Computed values

crystal	space group	method	remark	result
Bi2 Hf1 Mg1 O6	R3, no. 146	AM05	-	volume of the unit cell (hexagonal axes) 406.0 Å³; number of atoms in the cell 30; volume per atom 13.53 Å³
SnSiO4	P2	r2SCAN	doubtful: it relaxed to a cell whose proportions differ from the given one's by over 8%	volume of the unit cell 250.8 Å³; number of atoms in the cell 18; volume per atom 13.93 Å³